| Crystal | Space group | Method | Volume [Å³ per atom] |
|---|---|---|---|
| V$_{3}$C$_{2}$ | Cmcm, orthorhombic | r2SCAN | 9.7 |
| C$_{12}$H$_{32}$Br$_{2}$CoO$_{10}$ | P$\bar{1}$, triclinic | r²SCAN+rVV10 | 8.9 |
| Y$_{8}$Ge$_{5}$S | I$\bar{4}$, tetragonal | r2SCAN | 24.2 |
| Cd15Ga16SnO16N16 | P1 | HSE06 | 13.5 |